DFT results

crystal & symmetry & method & energy above hull [meV/atom] & cohesive energy [eV/atom] & density [g/cm³] \\
\hline
C32H28Ag2F2N2O4 & P-1 & r²SCAN+rVV10 & 235 & 5.04 & 1.89 \\
Sr6PN2F3 & C2/m & r²SCAN & 91 & 4.29 & 4.09 \\